- TaTiC2 (P2/m, no. 10): r²SCAN volume of the unit cell 128.3 Å³, number of formula units Z 3, volume per atom 10.69 Å³
- Ru2SrBaGe2 (P4mm, no. 99): r²SCAN volume of the unit cell 150.4 Å³, number of atoms in the cell 6
- Mo2Se3Te (P3m1, no. 156): PBE+D3(BJ) volume of the unit cell 124.2 Å³, number of atoms in the cell 6, volume per atom 20.69 Å³
- CuW5 (Cmmm, no. 65): r²SCAN volume of the unit cell 185.4 Å³, number of formula units Z 2, volume per atom 15.45 Å³
- NbZr2CN2 (Immm): GGA-PBE volume of the unit cell (Z = 2) 142.9 Å³, volume per atom 11.91 Å³
- AuYSi (P-62m, no. 189): GGA-PBEsol volume of the unit cell (Z = 3) 170.9 Å³, volume per atom 18.99 Å³
- TiNiCuZn (F-43m): r²SCAN volume of the unit cell 202.9 Å³, number of atoms in the cell 16
- InScN2 (P4/mmm, no. 123): GGA-PBE volume of the unit cell 49.23 Å³, number of formula units Z 1
- La3BN4 (Pna21): r²SCAN volume of the unit cell 503.0 Å³, number of formula units Z 4, volume per atom 15.72 Å³
- SnPd2Sr (C2/m, no. 12): PET-MAD-S 1.6 (machine-learned potential) volume of the unit cell 191.8 Å³, number of formula units Z 2
- Co5Zr3B2 (P4/mbm, no. 127): r²SCAN volume of the unit cell (Z = 2) 249.8 Å³
- Mn2CO4 (Fddd, no. 70): PBE+U volume of the unit cell (56 atoms) 567.3 Å³
- AlAuNiZr (P-6m2, no. 187): r2SCAN+rVV10 volume of the unit cell 130.3 Å³, number of formula units Z 2
- Mn3NiLi2O8 (R-3m, no. 166): PET-OMat-S (machine-learned potential) (remark: not the ground state) volume of the unit cell (hexagonal axes) 428.5 Å³, number of formula units Z 3
- InLaOTe2 (Aem2, no. 39): GGA-PBEsol volume of the unit cell 519.1 Å³, number of formula units Z 4
- SnPbK2GeS4 (Cm, no. 8): r²SCAN volume of the unit cell (Z = 2) 486.4 Å³
- o-hafnium oxide (Pca21, no. 29): PBE0 volume of the unit cell (12 atoms) 133.7 Å³
- InGaO3 (R3c): GGA-PBEsol volume of the unit cell (hexagonal axes) 330.8 Å³, number of formula units Z 6
- Mg2Zn2N2IBr (Pbca): r2SCAN+rVV10 volume of the unit cell 1249 Å³, number of formula units Z 8, volume per atom 19.51 Å³
- sodium carbonate (Na2CO3) (C2/m, no. 12): r²SCAN volume of the unit cell (24 atoms) 269.5 Å³
- Hg2Ge2O7 (Fd-3m): r2SCAN+rVV10 volume of the unit cell (88 atoms) 982.1 Å³, volume per atom 11.16 Å³
- NbCaS3 (Pm-3m, no. 221): GGA-PBEsol volume of the unit cell (5 atoms) 108.3 Å³, volume per atom 21.65 Å³
- BiSrO2I (Cmcm, no. 63): r2SCAN+rVV10 volume of the unit cell (20 atoms) 455.6 Å³, volume per atom 22.78 Å³
- Nb5Mo4Co (P4/mmm): GGA-PBEsol volume of the unit cell (10 atoms) 158.3 Å³